| Compound | Symmetry | Theory | Zero-point energy (ZPE) calculated with r2SCAN [meV per atom] | ω$_{max}$ (r2SCAN) [1/cm] | Lowest wavenumber of the cell-doubling phonons calculated with r2SCAN (negative if imaginary) [1/cm] | Ratio of upper to lower edge energy of the lowest-energy phonon gap with the r2SCAN meta-GGA (taken as 1 if gapless) | Harmonic ρc_v(298 K) from r2SCAN [MJ/(m³·K)] |
|---|---|---|---|---|---|---|---|
| In$_{5}$Li$_{5}$Ni$_{3}$O$_{15}$Zn$_{2}$ | Cmcm | harmonic phonons (r2SCAN, with PBEsol+U's Born charges) | 57.2 | 678 | 17 | 1 | 3.26 |